Calculated properties

| Compound | Space group | Functional | Result |
|---|---|---|---|
| Mg2 Rh2 Ru1 Sc5 | P4/mbm | r2SCAN | product of resistivity and electron mean free path along the least favourable axis 46.3 ×10⁻¹⁶ Ω m² |
| CuAg8Zn2 | C2/m | r2SCAN | product of resistivity and electron mean free path along the least favourable axis 10.5 ×10⁻¹⁶ Ω m² |
| Al6 Sc1 Ti1 | P6̄m2 | r2SCAN | product of resistivity and electron mean free path along the least favourable axis 23.5 ×10⁻¹⁶ Ω m² |
| FeRh6Pt | P-6m2 | r2SCAN | product of resistivity and electron mean free path along the least favourable axis 11.7 ×10⁻¹⁶ Ω m² |
| As1 Ba2 Ga1 Pd6 | R3̄m | r2SCAN | product of resistivity and electron mean free path along the least favourable axis 218 ×10⁻¹⁶ Ω m² |
| Ag1 Pd1 Te1 | P4/nmm | r2SCAN | product of resistivity and electron mean free path along the least favourable axis 15.6 ×10⁻¹⁶ Ω m² |
| Ni4ZnSi | C2/m | r2SCAN | product of resistivity and electron mean free path along the least favourable axis 9.87 ×10⁻¹⁶ Ω m² |
| C1 Eu2 N2 O2 | P3̄m1 | r2SCAN | product of resistivity and electron mean free path along the least favourable axis 753 ×10⁻¹⁶ Ω m²; spin polarization of the current 100 % |